Computed values

formula; space group; theory; share of polar phonons in the pure crystal's scattering of electrons at 600 K [%]; ratio of the best axis's peak power factor with electrons at 600 K by AMSET to the worst axis's at that doping; peak power factor with electrons at 600 K by AMSET along the best axis [μW/(cm K²)]; conductivity with 10¹⁹ electrons per cm³ at 600 K by AMSET [S/cm]; mobility with 10¹⁹ electrons per cm³ at 600 K by AMSET [cm²/(V s)]
orthorhombic GeS; Pnma; AMSET without the carriers' screening of phonons (r²SCAN's bands fitted to HSE06's, with spin-orbit coupling); 79; 2.2; 43.4; 46; 29
Ag2In2GeS6; Cc; AMSET without the carriers' screening of phonons (r²SCAN's bands fitted to HSE06's, with spin-orbit coupling); 98; 1.3; 3.6; 53; 33